Computed values

When TlAlTiO₄ in No. 44 is calculated with DFT-HSE06, the calculated min. direct gap is 4.59 eV, the calculated E_gap with SO coupling is 4.37 eV and the calculated lowest direct bandgap including spin-orbit interaction is 4.41 eV. When C12H12CdO6 in C2/c is calculated with r²SCAN+rVV10, the energy above the ground-state hull is 148 meV/atom, the cohesion energy is 4.96 eV per atom and the crystal density is 2.07 g/cm3. We ran DFT-r2SCAN on the (331) surface plane of ScRh₂Sb in No. 225 (remark: perhaps lowered by a distortion) and found that its E_surf is 1.1 J m⁻². We ran r²SCAN shifted to the HSE06 gap on CsOsO₄ in No. 88 and found that its long-wavelength index of refraction is 1.83, its ion-clamped dielectric constant is 3.36, its n(589 nm) is 1.76, its long-wavelength birefringence is 0.081, its birefringence at 589 nm is 0.082 and its lowest photon energy with direct absorption coefficient α_dir ≥ 1 μm⁻¹ is 1.97 eV. We ran DFT-HSE06 on Ge(001)/NiGe(001) heterointerface with Sb atoms occupying Ge sites (1.03 x 10^14 cm^-2) (remark: the contact is strongly strained; the reference site may not be converged; an idealized interface; the same calculation in r2SCAN failed its lab check) and found that its segregation energy from bulk Ge is -1.16 eV, its segregation energy from bulk NiGe is -0.67 eV and its transfer energy from bulk Ge to bulk NiGe is -0.49 eV. When Sc₆GeAs₂Te₃ in No. 12 is calculated with DFT-r2SCAN, the density of states at the Fermi energy including spin-orbit interaction is 0.40 per eV per atom. When Tl2CuZnF6 in I4/mmm is calculated with DFT-HSE06, the calculated min. direct gap is 3.63 eV and the calculated E_gap with SO coupling is 3.62 eV. We ran DFT-r2SCAN on Zr10In3Sb3 in P-62m and found that its bulk elastic modulus is 110 GPa. When MnCo₅Ga₄ in No. 123 is calculated with DFT-r2SCAN, the EFG tensor eigenvalue Vzz for Mn is 1.73 ×10²¹ V/m², the Mn quadrupolar asymmetry parameter ηQ is 0.00, the Mn NQCC (absolute value) is 13.8 MHz and the highest Mn NQR frequency is 4.15 MHz. When a chemically disordered alloy of Bi₂Fe₂.₅Al₁.₅O₉ in No. 55 is calculated with r²SCAN+U, the formation energy from the elements is -2.0 eV per atom. When a Zr₅Te₄(110) (I4/m)/PtS(110) (P4₂/mmc) Schottky contact is calculated with r²SCAN+rVV10 with HSE06 band edges (remark: this method failed a lab check: a barrier's change between two metals on one substrate), the electron barrier height is 0.68 eV and the hole barrier height is 0.88 eV. We ran r²SCAN+rVV10 on PdCr3Te8 in R-3m and found that its shortest Cr–Te distance is 2.69 Å and its shortest Pd–Te distance is 2.70 Å. We ran DFT-r2SCAN on Mg₂Si₂As₃P in No. 5 and found that its low-frequency dielectric constant is 11. We ran DFT-r2SCAN on InGa₅P₅Sb in No. 156 (+1.2% isotropic strain within the (0001) plane) and found that its frequency of the lowest Γ-point optical mode (negative values denote imaginary frequencies) is 38.25 cm⁻¹. We ran r²SCAN+U+rVV10 on C₆H₁₀CoO₆ in No. 15 and found that its bulk elastic modulus is 37 GPa. We ran r²SCAN+rVV10 with HSE06 band edges on the Sb(0001)–ML arsenene interface (remark: this method failed a lab check: a barrier's change between two contacts, against spectra) and found that its electron barrier height is 0.558 eV and its hole barrier height is 1.547 eV. We ran DFT-r2SCAN on BaEuAg₂S₂F₂ in No. 99 and found that its μ0M is 0.51 T and its spin polarisation P(EF) is 87 %. We ran DFT-r2SCAN on the complex formed by a nitrogen substitutional on oxygen and a titanium substitutional on zirconium in monoclinic zirconium dioxide (remark: N_O–Ti_Zr(+7) may not be converged; N_O–Ti_Zr(+5) may not be converged) and found that its (7+/5+) thermodynamic transition level above the valence band edge is -0.52 eV. We ran r²SCAN with HSE06 band edges on an indium substitutional on cadmium in CdSnF₆ in No. 148 (growth conditions giving the lowest defect formation energy) (remark: further charges may be stable) and found that its formation energy (charge +1, Fermi level at VBM) is -4.69 eV and its formation energy (charge -1, Fermi level at VBM) is 7.32 eV. We ran DFT-r2SCAN on ScCu₅Zn₇ in No. 44 and found that its colour parameter L* is 85, its CIELAB a* is 2, its CIELAB yellow-blue coordinate b* is 14 and its chroma C* is 14. When a hydrogen interstitial defect in zirconium(IV) nitride (Zr₃N₄) in No. 15 is calculated with DFT-r2SCAN, the relaxation volume of one H interstitial is 0.6 Å³ and the ΔM_tot of the cell on adding one H atom is 0.00 Bohr magnetons. When cadmium metastannate (CdSnO₃) in No. 161 is calculated with DFT (LDA), the formation energy from the elements is -1.8 eV per atom. We ran DFT-r2SCAN on YZn in No. 63 and found that its ε″ (interband, 3 eV) is 5.8 and its ε″ (interband, 5 eV) is 7.8. We ran evGW@r²SCAN on LiBaAs in No. 187 and found that its calculated largest energy gap near the Fermi level is 1.359 eV and its calculated energy gap between occupied and unoccupied states is 1.359 eV.